Calculated properties

| compound | space group | system | functional | γ (r2SCAN, with SOC correction if any) [mJ/(mol K²)] |
|---|---|---|---|---|
| Zn5Ag5Sr2 | Pmmm, no. 47 | - | r2SCAN with the coupling to phonons | 16.26 |
| Ru2B | P63/mmc, no. 194 | spin-orbit: if heavy | r2SCAN with the coupling to phonons | 3.78 |
| Mo2Si | I4/mcm, no. 140 | - | r2SCAN with the coupling to phonons | 7.90 |